Calculated properties

compound	space group	system	theory	remark	result	measured
α-NiMoO₄	-	(1 1 0) surface, terminated by half a plane of O, with Mo beneath, from the bulk band edges	DFT-HSE06	-	surface electron affinity (EA) 4.58 eV	-
columbite CaNb₂O₆	-	(1 0 0) surface, terminated by half a plane of Ca, with O beneath, from the bulk band edges	DFT-HSE06	-	surface electron affinity (EA) -0.65 eV	-
rhombohedral BaTiO3	R3m	(10-10) surface, ending in half a plane of O over BaTiO, from the bulk band edges	DFT-HSE06	-	surface electron affinity (EA) 3.05 eV	BaTiO3 (phase not stated): surface electron affinity 3.82 eV (conduction band minimum relative to vacuum)
K₂VO₂F₃	Pnma, No. 62	(1 0 0) surface, terminated by half a plane of F, with KF beneath, from the bulk band edges	DFT-r2SCAN	-	surface electron affinity (EA) 2.93 eV	-
ZnGa₂TeS₃	P1, No. 1	(0 0 1) surface, terminated by half a plane of Ga, with 2 S beneath, from the bulk band edges	DFT-r2SCAN	-	surface electron affinity (EA) 4.40 eV	-
InV2O6	P-1	(110) surface, ending in 2 O over 2 O and V2O, from the bulk band edges	r²SCAN+U	-	surface electron affinity (EA) 4.95 eV	-
AlSb	-	(1 1 0) surface, AlSb-terminated, with AlSb beneath, from the bulk band edges	DFT-HSE06	-	surface electron affinity (EA) 3.45 eV	surface electron affinity 3.65 eV (single crystal, (110) face, photoelectric threshold minus gap)
Cd₂Zn₂Te₃Se	C2, No. 5	(1 1 -1) surface, Te-terminated, with CdZn beneath, from the bulk band edges	r²SCAN+rVV10	-	surface electron affinity (EA) 4.17 eV	-
thenardite (Na₂SO₄)	Fddd, No. 70	(1 1 1) surface, Na-terminated, with O beneath, from the bulk band edges	DFT-r2SCAN	-	surface electron affinity (EA) -0.49 eV	-
RbV₃O₈	P2₁/m, No. 11	(0 1 0) surface, VO-terminated, with O beneath, from the bulk band edges	DFT-r2SCAN	-	surface electron affinity (EA) 5.61 eV	-
Bi3InSn2Se8	C2/m	(20-1) surface, ending in half a plane of Bi over Sn, from the bulk band edges	DFT-HSE06	-	surface electron affinity (EA) 4.13 eV	-
MgB₄	Pnma, No. 62	(1 0 0) surface, MgB-terminated, with 2 B beneath, from the bulk band edges	DFT-r2SCAN	-	surface electron affinity (EA) 2.31 eV	-
orthorhombic CaHfO₃	-	(1 0 0) surface, terminated by 2 O, with CaO beneath, from the bulk band edges	DFT-r2SCAN	-	surface electron affinity (EA) 1.74 eV	-
BaYF₅	C2/c, No. 15	(0 0 1) surface, F-terminated, with F and BaYF beneath, from the bulk band edges	DFT-r2SCAN	-	surface electron affinity (EA) 0.64 eV	-
NaLi3BaB6O12	R-3	(0001) surface, ending in Ba over 3 O, from the bulk band edges	DFT-HSE06	-	surface electron affinity (EA) -1.35 eV	-
Cu2Nb8O21	C2/m	(110) surface, ending in O over O and Nb2O, from the bulk band edges	DFT-HSE06	-	surface electron affinity (EA) 3.93 eV	-
LaYTe₃	Cmcm, No. 63	(0 0 1) surface, terminated by half a plane of LaTe, with Te beneath, from the bulk band edges	r²SCAN+rVV10	-	surface electron affinity (EA) 4.35 eV	-
Y2MnO4(AsO4)	I-4m2	(110) surface, ending in 2 O over YMn, from the bulk band edges	r²SCAN+U	-	surface electron affinity (EA) 5.23 eV	-
Sr6NbO8	Fm-3m	(110) surface, ending in half a plane of Sr over 2 O, from the bulk band edges	DFT-r2SCAN	-	surface electron affinity (EA) 2.05 eV	-
GaO	Imm2	(010) surface, ending in Ga over 2 O, from the bulk band edges	DFT-r2SCAN	-	surface electron affinity (EA) 4.13 eV	-
Sc2STe2	Cm	sheet, 2 layers	DFT-HSE06	doubtful	surface electron affinity (EA) 4.64 eV	-
ScAl₂F₉	P-3m1, No. 164	(10-10) surface, terminated by half a plane of F, with AlF, 2 F and ScF beneath, from the bulk band edges	DFT-r2SCAN	-	surface electron affinity (EA) 3.86 eV	-
Mg₂ZnO₃	Cmmm, No. 65	(0 1 0) surface, 6.4 Å film	r²SCAN+rVV10	-	surface electron affinity (EA) 2.58 eV	-
Ge₄SeS₃	Pm, No. 6	(1 0 3) surface, Ge-terminated, with 2 S beneath, from the bulk band edges	DFT-HSE06	-	surface electron affinity (EA) 3.81 eV	-
CuAu-type InGaP₂	-	(1 0 0) surface, InP-terminated, with GaP beneath, from the bulk band edges	DFT-HSE06	-	surface electron affinity (EA) 3.65 eV	-
Cu₂CdSnSe₂S₂	Fmm2, No. 42	(0 1 0) surface, S-terminated, with 2 Cu beneath, from the bulk band edges	DFT-HSE06	-	surface electron affinity (EA) 5.28 eV	-
ZnBe3Se4	P-43m	(310) surface, ending in Be (out of Be2Se2) over Se (out of ZnBeSe2), Be2Se (out of Be2Se2), BeSe2 (out of ZnBeSe2) and Be2Se2, from the bulk band edges	DFT-r2SCAN	-	surface electron affinity (EA) 3.04 eV	-
SiO2	-	(10-11) film, about 14 Å thick, with Se for the outermost O	N12	-	electron affinity (EA) 4.42 eV	-
ilmenite-type NaMnCl₃	-	(10-11) surface, 10.8 Å film	DFT-r2SCAN	-	surface electron affinity (EA) 2.68 eV	-
Pb₄S₂SeTe	R-3m, No. 166	(10-10) surface, 5.0 Å film	DFT-r2SCAN	-	surface electron affinity (EA) 3.83 eV	-
CaBi₂PdO₆	R3, No. 146	(10-14) surface, O-terminated, with O, O and 2 Bi beneath, from the bulk band edges	DFT-HSE06	-	surface electron affinity (EA) 4.33 eV	-
Cs2VOF5	I4mm	(100) surface, 12.4 Å film	DFT-PBEsol	-	surface electron affinity (EA) 4.84 eV	-